First-principles data

Task: estimate the r2SCAN result for an As1 Be1 Zr2(100) slab (space group P21/m, No. 11).
Answer: vacuum work function 4.02 eV

Task: estimate the r2SCAN result for Mo1 Pt2 (space group I4/mmm, No. 139).
Answer: electronic density of states N(EF) with SO coupling 0.64 per eV per atom

Task: estimate the r²SCAN+rVV10 result for Mg1 Mn1 Se2 (space group R3m, No. 160).
Answer: largest magnetic moment from the spin density integrated over an atomic sphere 4.27 Bohr magnetons

Task: estimate the r2SCAN result for Al1 Nb2 Pt1 (space group P4/mmm, No. 123).
Answer: zz component of the Nb electric-field-gradient tensor in its principal axis system -3.54 ×10²¹ V/m², asymmetry parameter of the electric field gradient at Nb 0.17, Nb quadrupolar coupling constant CQ (absolute value) 27.4 MHz, maximum niobium nuclear quadrupole resonance (NQR) frequency 4.56 MHz, zz component of the Al electric-field-gradient tensor in its principal axis system -2.04 ×10²¹ V/m² and asymmetry parameter of the electric field gradient at Al 0.00

Task: estimate the DD-RSH-CAM result for Nb on Te's site in alpha-TeO2 (space group P41212).
Answer: full width at half maximum of the emission band at 300 K for hole capture at charge 0 0.81 eV

Q: What does r2SCAN give for Al2 Ge1 N4 Zn1 (space group Pmn21, No. 31) (temperature: 300)?
A: The lattice contribution to the thermal conductivity at 300 K, maximized over direction (Boltzmann equation, r2SCAN functional) is 74.87 W/m·K, the isotropic average of the lattice thermal conductivity tensor at 300 K without isotopic disorder (phonon Boltzmann equation, r2SCAN meta-GGA) is 76.00 W/m·K, the relative weight of four-phonon processes in the scattering of heat-conducting phonons at 300 K (r2SCAN Boltzmann transport) is 2.7 %, the phonon mean free path at which the normalized cumulative κL reaches 0.5 (BTE with r2SCAN, T = 300 K) is 601.0 nm, the aa component of the lattice thermal conductivity tensor at 300 K (BTE with r2SCAN force constants) is 74.87 W/m·K and the r2SCAN lattice thermal conductivity κL in the b direction at 300 K from the phonon Boltzmann equation is 64.16 W/m·K.

Q: What does r2SCAN give for β-brass (CuZn) (space group Pm-3m)?
A: The density is 8.61 g/cm^3, the E_compound − E_competing phases is 2 meV per atom, the atomization energy per atom is 2.79 eV/atom and the DOS(EF) is 0.23 per eV per atom.
Experiment gives it a density of 8.32 g/cm³ (zhanghengite, calculated from X-ray cell).

Q: What does r²SCAN+rVV10 give for Bi1 Mg1 Zr1 (space group P4/nmm, No. 129)?
A: The theoretical band gap is 0.00 eV.

Q: What does HSE06+SOC give for AlAs0.5Sb0.5/GaAs0.5Sb0.5 on InP(001)?
A: The electron barrier from AlAs0.5Sb0.5 into GaAs0.5Sb0.5 is -0.377 eV, the hole barrier from AlAs0.5Sb0.5 into GaAs0.5Sb0.5 is -0.448 eV, the theoretical band gap of AlAs0.5Sb0.5 is 1.566 eV and the theoretical band gap of GaAs0.5Sb0.5 is 0.741 eV.

Task: estimate the r2SCAN result for amorphous B17Cr10Fe73 (remark: a learned potential made the glass).
Answer: density 7.26 g/cm^3

Q: What does r2SCAN give for Li2 N4 P1 V1 (space group I-4, No. 82)?
A: The hull distance is 40 meV per atom, the atomization energy per atom is 4.75 eV/atom and the density is 3.03 g/cm^3.

Task: estimate the r²SCAN+U+rVV10 result for Cl3 K1 V1 (space group P63/mmc, No. 194).
Answer: hull distance 11 meV per atom and density 2.68 g/cm^3